compound  symmetry  method  result
hexagonal NiPd  #187  EAM (force field)  cell volume V 26.54 Å³; number of atoms in the cell 2
orthorhombic ordered Mg₀.₅Cd₀.₅S  #59  PBEsol  cell volume V (8 atoms) 149.2 Å³
tetragonal Cu₄SnO₅  #87  MACE-MPA-0 (machine-learned potential)  cell volume V (20 atoms) 223.7 Å³; volume per atom 11.18 Å³
Al3PAs2  Imm2  SevenNet-l3i5 (machine-learned potential)  cell volume V 269.5 Å³; number of formula units Z 2; volume per atom 22.46 Å³
trigonal Ga₃SbN₃As  #156  BLYP  cell volume V 130.2 Å³; number of atoms in the cell 8
rock-salt MgS  -  RPBE  cell volume V 147.3 Å³; number of atoms in the cell 8
rhombohedral Y₂SnSe  #166  PET-OMat-S (machine-learned potential)  cell volume V (hexagonal axes, 12 atoms) 327.9 Å³; volume per atom 27.32 Å³
hexagonal HfFe₆Ge₆  #191  r2SCAN  cell volume V (Z = 1) 179.5 Å³
tetragonal WPt₃CuAg  #139  r2SCAN  cell volume V 362.4 Å³; number of atoms in the cell 24
trigonal GeC  #156  GFN1-xTB (tight binding)  cell volume V (20 atoms) 248.5 Å³
tetragonal NaTa₆C₆  #139  r2SCAN  cell volume V (Z = 2) 323.7 Å³; volume per atom 12.45 Å³
trigonal Ni₂AuTe₆  #162  HSE06  cell volume V 214.2 Å³; number of formula units Z 1; volume per atom 23.80 Å³